Q: What does PBEsol+DMFT give for Nb2HfN (P4/nmm)?
A: The Sommerfeld constant is 6.988 mJ/(mol K²).